[DFT-r2SCAN] CaIn15Sn4 [P4/mmm]: Fermi-level DOS including spin-orbit effects = 0.44 per eV per atom
[DFT-HSE06] W4Rh5Zn (101) surface [P4/mmm], 8.2 Å thick film: density of states N(E) averaged over approximately E_F ± 0.2 eV = 0.547 states/eV per atom
[HSE06 with spin–orbit coupling] Al2S3 [R-3c], holes: maximum power factor per unit relaxation time (PF/τ) at 300 K = 16 ×10¹⁰ W/(m K² s), maximum power factor per unit relaxation time (PF/τ) at 600 K = 40 ×10¹⁰ W/(m K² s), maximum power factor per unit relaxation time (PF/τ) at 900 K = 68 ×10¹⁰ W/(m K² s)
[PET-OMat-S (machine-learned potential)] NaMoCl6 [R-3], +3% uniaxial strain along [0001]: atomic volume = 27.8 Å^3/atom
[r2SCAN+rVV10] TlMgNpCl6 [P-31c]: formation energy from the elements = -2.07 eV/atom
[anisotropic Eliashberg theory in PBEsol] HfTeS [P-3m1] (remark: relaxed again to a volume 9% smaller than its try's): anisotropic Eliashberg T_c = 0.0 K
[r2SCAN+rVV10] Ag2InSiTe4 [Fmm2]: color coordinate L* = 59, redness (a*) = 1, CIE b* = -6, chroma C* = 6
[DFT-r2SCAN] SrIr4Ge6 [I-42m]: ρλ figure of merit along the worst transport axis = 206 ×10⁻¹⁶ Ω m²
[DFT-HSE06] HgWO4 [C2/c]: calculated E_g = 3.90 eV
[DFT-r2SCAN] Pt5Zn2Sn [Pbam]: ρλ figure of merit along the worst transport axis = 38.2 ×10⁻¹⁶ Ω m²
[DFT-PBEsol] Hf2TiRuN4 [P2/m]: calculated E_g = 0.00 eV
[r2SCAN with HSE06 band edges] Na2Sb4O7 [C2/c], point defect Mg_Na, growth conditions most conducive to defect formation: formation energy ΔE_f with the Fermi level at the center of the bandgap = 0.95 eV